First-principles data

formula & space group & theory & unit-cell volume (Z = 2) [Å³] & volume per atom [Å³] \\
\hline
Tl2Ge3Br8 & C2/m, #12 & r2SCAN+rVV10 & 864.0 & 33.23 \\